Calculated properties

BiInS2 [R-3m] by HSE06 with spin-orbit coupling → HSE06 band gap including spin–orbit coupling 0.23 eV, E_inv (HSE06, negative for inverted bands) 0.29 eV, HSE06 topologically non-trivial gap 0.00 eV